Calculations on La2Pd2O5 [P42/m] with r²SCAN+D3(BJ)-ATM yield a unit-cell volume (Z = 2) of 251.4 Å³.